K6MgCl8 [I4/mmm, no. 139] was studied in r²SCAN, where its net magnetization equals 0.0 μB/atom. TiF4 [P-1] was studied in r²SCAN+rVV10, where its principal EFG component Vzz at the Ti site equals -1.92 ×10²¹ V/m², its Ti quadrupolar asymmetry parameter ηQ equals 0.59, its absolute value of eQV_zz/h at the titanium nucleus equals 11.5 MHz and its highest Ti NQR frequency equals 2.36 MHz. Within r²SCAN, D03 CrFe3 is found to have a Cr 3d projected DOS at the Fermi level (states/eV per Cr atom) of 1.41 and a Fe 3d projected DOS at the Fermi level (states/eV per Fe atom) of 0.38. La2Ni4GaAs3 [P-4m2, no. 115] was studied in r²SCAN, where its mean imaginary part of the interband dielectric function from 800 to 2500 nm equals 23. Within r²SCAN with HSE06 band edges, Li(Zn) in ZnGa2S4 (zinc thiogallate) [P-42m, no. 111] (remark: further charges may be stable) is found to have an ε(0/-) − Ev of 0.78 eV and an Ec − ε(0/-) of 2.40 eV. MgTi2Rh [P4mm, no. 99] (at 6 GPa) was studied in LDA, where its cell volume per atom equals 15 Å^3/atom. RaSi2O2N2 [Pbcn, no. 60] was studied in r²SCAN, where its absolute value of eQV_zz/h at the oxygen nucleus equals 2.06 MHz, its highest O NQR frequency equals 0.604 MHz, its principal EFG component Vzz at the N site equals -3.85 ×10²¹ V/m², its N quadrupolar asymmetry parameter ηQ equals 0.08, its absolute value of eQV_zz/h at the nitrogen nucleus equals 1.90 MHz and its highest N NQR frequency equals 1.47 MHz. Within PET-MAD-S 1.6 (machine-learned potential), Hf2WN3 [Immm, no. 71] is found to have a lowest optical phonon frequency at Γ (imaginary shown as negative) of -202.5 cm-1. CsCdAmTe3 [Cmcm, no. 63] was studied in r²SCAN+rVV10, where its cell volume per atom equals 38 Å^3/atom. Within r²SCAN+rVV10, Cs2NbSCl5 [I4mm, no. 107] is found to have a bulk modulus of 16 GPa. Within HSE, LiZn2InSe4 [Pmn21, no. 31] is found to have a calculated smallest direct gap of 2.46 eV, a mass density of 4.79 g/cm3 and a ΔE vs. competing phases of 7 meV atom⁻¹. The (0001) surface of Pt3InSn [R-3m] was studied in r²SCAN, where its vacuum work function equals 4.6 eV.